* amorphous Hf38Ba37Zr25 oxide: r2SCAN+rVV10 (remark: a learned potential made the glass) density ρ 6.60 g/cm^3
* tetragonal YScSb$_2$ (P4/mmm): HSE06 calculated electronic band gap E$_g$ with SOC included 0.00 eV